Calculated properties

We ran BLYP on In4(P2S6)3 (P21/c, No. 14) (remark: it relaxed far from the starting structure) and found that its formation energy is -0.33 eV per atom.

When antifluorite diiridium phosphide is calculated with DFT (r2SCAN), the n(Ir 5d) per atom summed over filled states is 7.9, the normalized first moment of the occupied Ir 5d projected density of states about E_F is -3.42 eV, the n(P 3p) per atom summed over filled states is 3.4 and the normalized first moment of the occupied P 3p projected density of states about E_F is -6.71 eV.

We ran r2SCAN+SOC on conduction-band electrons in Sr3Ga3Ge2NbO14 (P321, No. 150) and found that its peak thermoelectric power factor per relaxation time at 300 K is 6.4 ×10¹⁰ W/(m K² s), its peak thermoelectric power factor per relaxation time at 600 K is 14 ×10¹⁰ W/(m K² s) and its peak thermoelectric power factor per relaxation time at 900 K is 18 ×10¹⁰ W/(m K² s).

We ran r2SCAN+rVV10 with HSE06 band edges on substitutional fluorine on the selenium site in InAsSe3 (Cmc21, No. 36) (Wyckoff position 4a at (0, 0.42, 0.32), chemical potentials most favourable to the defect) (remark: further charges may be stable) and found that its defect formation energy at mid-gap is 0.57 eV.

When MgCo2IrC (P4/mmm, No. 123) is calculated with DFT (r2SCAN), the real relative permittivity (n² − k²) at 633 nm is -1.7 and the optical dielectric constant (imaginary part, 633 nm) is 25.

When Hf3Ga (Pm-3m, No. 221) is calculated with DFT (r2SCAN), the spectral position of the reflectivity minimum is 670 nm and the reflectivity at the dip is 58 %.

When molybdenum trioxide (Cmcm, No. 63) is calculated with r2SCAN+rVV10, the band gap pressure coefficient is -3.9 meV/GPa, the calculated band gap volume deformation potential is 0.15 eV, the calculated V(∂E_g^dir/∂V) is -0.04 eV and the bulk modulus under hydrostatic loading is 37.3 GPa.

We ran MACE-MPA-0 (machine-learned potential) on WMo2Cr (F-43m, No. 216) ((001) biaxial strain, ε = -0.75%) and found that its cell volume per atom is 14.7 Å³ per atom.

When the (011) facet of Sc6Ni5 (Immm, No. 71) (Sc-terminated, with Ni and Sc beneath) is calculated with DFT (r2SCAN), the outward relaxation of surface Sc atoms relative to the slab center is -0.13 angstrom.

When C2/m CuAl(10-1) on P63mc AlN(10-10) is calculated with r2SCAN+rVV10 (remark: this method failed a lab check: work of separation), the ideal work of separation is 1.99 J m⁻².

When PbI2(0001) (P63mc) [4H polytype] on top of CsICl2(12-32) (R-3m) is calculated with r2SCAN+rVV10 with HSE06 band edges, the barrier height for holes going from the film to the substrate is 0.0303 eV and the barrier height for electrons going from the substrate to the film is -0.977 eV.

When SrPd2InGe (P4/nmm, No. 129) is calculated with DFT (r2SCAN), the average Bader volume per Sr atom is 18.7 Å^3, the average Bader volume per Pd atom is 23.1 Å^3, the average Bader volume per In atom is 22.5 Å^3 and the average Bader volume per Ge atom is 19.1 Å^3.

We ran rev-vdW-DF2 on LiCd2GaS4 (I-4, No. 82) ((001) biaxial strain, ε = +1.5%) and found that its calculated E_gap is 1.75 eV.

When In4GeS4 (Pa-3, No. 205) is calculated with hybrid DFT (HSE06), the calculated minimum vertical gap between the valence and conduction bands is 2.02 eV and the calculated band gap with SOC is 1.98 eV.

When Rb3Al2GaBi3H3 (R3) (+3% uniaxial strain along [1-100], other dimensions held) is calculated with DFT (r2SCAN), the lowest Γ-point phonon frequency excluding acoustic modes (imaginary reported as negative) is 46.41 cm⁻¹.

When CsBiZnSe3 (P21/m, No. 11) is calculated with r2SCAN+rVV10, the Bi quadrupolar coupling constant C_Q (absolute value) is 72.5 MHz, the frequency of the uppermost Bi NQR line is 12.0 MHz, the Zn-site V_zz is -2.13 ×10²¹ V/m², the quadrupole asymmetry parameter for zinc is 0.58, the Zn quadrupolar coupling constant C_Q (absolute value) is 6.27 MHz and the frequency of the uppermost Zn NQR line is 1.78 MHz.